First-principles data

Task: estimate the r2SCAN result for KNa7GdGa5Ge6O24(BH4)2 (space group P1).
Answer: crystallographic density D_x 3.28 g/cm³, energy relative to the most stable decomposition products 111 meV/atom and E_coh 4.47 eV per atom

Task: estimate the PBEsol result for Ba2LaTaO6 (space group #25).
Answer: crystallographic density D_x 6.476 g/cm³, avg. NN distance r_NN 2.132 angstrom, unit cell dimension a 4.048 angstrom, unit-cell parameter b 7.940 angstrom, c 5.508 angstrom and mean distance between the lanthanum site and the 5 closest atoms 2.313 angstrom

Task: estimate the r2SCAN result for CeFe4Sb12 skutterudite.
Answer: crystallographic density D_x 7.95 g/cm³

Q: What does r2SCAN give for YPd4Au3 (space group #51)?
A: The crystallographic density D_x is 13.42 g/cm³, the energy relative to the most stable decomposition products is 24 meV/atom, the E_coh is 4.34 eV per atom and the total DOS at the Fermi energy is 0.31 per eV per atom.